Calculated properties

Compound	Space group	Theory	F_vib(50 K) [meV/atom]	F_vib(100 K) [meV/atom]	F_vib(200 K) [meV/atom]	F_vib(298 K) [meV/atom]	F_vib(600 K) [meV/atom]	F_vib(1000 K) [meV/atom]
SrAl₂Si₂O₈	P3̄c1	r2SCAN meta-GGA	91	90	83	70	-2	-148
Sr₂CuRhO₅	Cmc2₁	r2SCAN meta-GGA	55	53	42	22	-77	-264
CuNi₉O₁₀	P1̄	r²SCAN+U	59	58	50	34	-52	-223
Ra₂MnCl₆	P2₁/c	r²SCAN+U+rVV10	23	17	-8	-44	-199	-465
6H-perovskite Ba₃CaSb₂O₉	-	r2SCAN meta-GGA	56	53	39	17	-88	-284
LaO₂	P1̄	r2SCAN meta-GGA	51	49	35	13	-95	-295
Ag₃Cr(NH₃)₆(CN)₆·2H₂O	P1̄	r²SCAN+rVV10	199	197	188	173	103	-31